Hf2MoMn3 [R-3m] by r²SCAN -> logarithmic volume derivative of the magnetic moment 2.35, bulk modulus B 149 GPa
Ca2CrNbO6 [I4/m] by r2SCAN+U -> conduction-band effective mass 0.71 m0
DyOsB2 [Pnma] by r²SCAN -> Dy 5d partial density of states at the Fermi level per eV per Dy atom 0.24, Os 5d partial density of states at the Fermi level per eV per Os atom 0.76, B 2p partial density of states at the Fermi level per eV per B atom 0.19
Rb2Mg3SnAs4 [Cm], tin-119 Mössbauer spectra by r2SCAN+rVV10 -> δ(Sn) relative to CaSnO3 or SnO2 1.73 mm/s, electric quadrupole splitting at the tin nucleus 0.76 mm/s, zz component of the Sn electric-field-gradient tensor in its principal axis system -8.02 ×10²¹ V/m², quadrupole asymmetry parameter for tin 0.94
CsNH2SO3 [P21/c] by r²SCAN -> energy spacing of the two uppermost valence bands 0.00 eV
CaPdZnGe2 [I-4m2] by r²SCAN -> elastic tensor component C11 144 GPa, elastic tensor component C12 37.8 GPa, elastic tensor component C13 64.1 GPa, elastic tensor component C33 162 GPa, elastic tensor component C44 37.9 GPa, elastic tensor component C66 25.2 GPa
YPt7Sb2 [I4/mmm] by r²SCAN -> compression modulus 175 GPa
LaScAs2 [R-3m] by r²SCAN -> quadrupole asymmetry parameter for arsenic 0.00, magnitude of the As quadrupole coupling constant 2.01 MHz, highest NQR transition frequency for As 1.01 MHz
CrMo3 [Fm-3m], at 5 GPa by GGA-PBEsol (remark: doubtful) -> mean magnitude of the group velocity on the Fermi surface 3.694 10⁵ m/s
Mg2CuInSe4 [I-42m] by PET-OMAD-S (machine-learned potential) -> frequency of the lowest Γ-point optical mode (negative values denote imaginary frequencies) 60.50 cm-1, average κ_L at room temperature 5.502 W/(m K), lattice contribution to the thermal conductivity normal to the c axis at room temperature 5.867 W/(m K), phonon thermal conductivity along the c-axis at room temperature 4.771 W/(m K), mean κ_lat of the monoisotopic crystal at room temperature 5.590 W/(m K)
Ni7Ge2Si [I4/mmm] by r²SCAN -> (ρλ)_max (worst transport axis) 13.8 ×10⁻¹⁶ Ω m²
CaSmCuO3Cl [P4/nmm] by r²SCAN (remark: 4f levels left out) -> E_above_hull 0.0 meV/atom, calculated density 5.49 g/cc, total moment (4f moments not included) 0.00 μB per formula unit